Calculations on Ga2O3 (Pbcn) with HSE06 yield a theoretical VBM–CBM gap of 4.30 eV. When Ga2O3 (β, monoclinic) is measured, the band gap is 4.8 eV (approximate).
Calculations on Tl2CrHf2S6 (C2/m) with r2SCAN yield a theoretical VBM–CBM gap of 0.22 eV.
With rev-vdW-DF2, we obtain for ScB3N4 (Cm) a theoretical VBM–CBM gap of 0.23 eV.
With HSE06, we obtain for MoNF (P63mc) (remark: without spin-orbit coupling) a theoretical VBM–CBM gap of 0.00 eV.
Calculations on Y4CoAl3W4O24 (P1) (start: r²SCAN) with GW (G0W0 from r2SCAN) yield a theoretical VBM–CBM gap of 2.77 eV.
Calculations on HfZr2S5Te (P1) (P1 site ordering, fraction of unlike pairs = 56%) with HSE06+D3 yield a theoretical VBM–CBM gap of 1.37 eV.
Calculations on AgHIBr (R3m) with HSE06 yield a theoretical VBM–CBM gap of 3.02 eV.
With HSE06, we obtain for K15MgIn15SnO32 (Cm) a theoretical VBM–CBM gap of 3.07 eV.